HSE06 gives Pb3O(BO3)F in #57 a calculated direct band gap of 3.15 eV, a calculated band-gap energy (incl. SOC) of 3.03 eV and a calculated spin-orbit-corrected direct band-gap energy of 3.03 eV.